Calculated properties

formula	symmetry	system	functional	remark	ΔE_f [eV atom⁻¹]
Pt2Ag3Au3	Pmmm, no. 47	-	r2SCAN	-	-0.03
CuMnBr3	P21/m, no. 11	-	r2SCAN+U+rVV10	-	-0.86
Na2CuVF7	Pnma, no. 62	-	r2SCAN+U	-	-2.78
YInS2	R-3m, no. 166	-	LDA	doubtful: it includes the strain energy of another functional's geometry	-1.50
BaPu4S8	C2/m, no. 12	-	r2SCAN+rVV10	-	-1.96
Na2LiTl3I6	C2/m	-	r2SCAN+rVV10	-	-1.06
MgSc2O4	Fd-3m, no. 227	-	LDA	doubtful: it includes the strain energy of another functional's geometry	-3.63
Pd4Au4In	I4/mmm	-	r2SCAN	-	-0.26
Nb3Mo	Fm-3m, no. 225	-	r2SCAN	-	-0.06
MgTaIr2	P4/mmm	-	PBEsol+SOC	-	-0.47
Sc4NiRh3	P4/mmm, no. 123	-	r2SCAN	-	-0.92
AlGe	P2/c, no. 13	-	r2SCAN	-	0.03
CaTi2O5	Pbam, no. 55	-	HSE06	-	-3.26
Ca2CdPt4Ge3	P-4m2, no. 115	-	r2SCAN	-	-0.78
Sr2RhIr3Si4	P-4m2, no. 115	-	r2SCAN	-	-0.90
Pd5Si3	Cmmm, no. 65	-	r2SCAN-L	doubtful: it includes the strain energy of another functional's geometry	-0.32
Sr2IBr3	P-4m2, no. 115	-	AM05	doubtful: it includes the strain energy of another functional's geometry	-2.03
Cd2TeS	R3m	-	r2SCAN	-	-0.64
A15 Cr3Pt	-	-	HSE06	doubtful: a missing or small moment may come from starting with too little spin, or none	0.93
LaScAl2O6	P4/mmm, no. 123	1 + 1 superlattice	PBEsol	-	-3.21
ZrTiSi	P4/nmm, no. 129	1 + 1 superlattice	PBEsol	-	-0.50
Sc6CAs2	P21/c, no. 14	-	r2SCAN	-	-0.94
NbCo2Pb	Fm-3m, no. 225	-	r2SCAN	-	0.18
Sr8Cu2Au	C2/m, no. 12	-	r2SCAN	-	-0.13